* Fe5NiPt6 (space group Cmmm): DFT-r2SCAN N_3d(EF) of Fe in states/(eV·Fe atom) 0.48, N_3d(EF) of Ni in states/(eV·Ni atom) 0.83, N_5d(EF) of Pt in states/(eV·Pt atom) 0.20